r2SCAN run on SrLaVO4 (Cmcm) finished: unit cell volume (28 atoms) = 376.5 Å³, volume per atom = 13.45 Å³
r2SCAN run on TiFe6Ga6 (P6/mmm) finished: unit cell volume = 178.2 Å³, number of formula units Z = 1, volume per atom = 13.71 Å³
r2SCAN run on wurtzite lithium bromide finished: unit cell volume = 100.1 Å³, number of formula units Z = 2
HSE06 run on Cu2SnBr2Cl4 (P1) finished: unit cell volume (9 atoms) = 259.7 Å³
PBEsol run on Sn2GeSi7C2 (Cm) finished: unit cell volume (24 atoms) = 436.5 Å³, volume per atom = 18.19 Å³
PBEsol run on AgCu2InSe4 (I-42m) finished: unit cell volume = 369.6 Å³, number of formula units Z = 2, volume per atom = 23.10 Å³
r2SCAN+rVV10 run on NiCoMnMo4B7N7SeS7Cl6 (P-3) finished: unit cell volume = 1129 Å³, number of formula units Z = 2, volume per atom = 16.13 Å³
r2SCAN run on La2Pd3P4 (P-4m2) finished: unit cell volume (Z = 1) = 170.7 Å³
r2SCAN run on ZnSiAsP (Cc) finished: unit cell volume = 322.1 Å³, number of formula units Z = 4, volume per atom = 20.13 Å³
r2SCAN run on Na4Mn3PaSe8 (R-3m) finished: unit cell volume (hexagonal axes, Z = 3) = 1111 Å³
PBEsol run on FeNi7 (Fm-3m) finished: unit cell volume (32 atoms) = 335.6 Å³, volume per atom = 10.49 Å³
r2SCAN run on LaYRh4Si4 (P4/mmm) finished: unit cell volume (Z = 1) = 169.5 Å³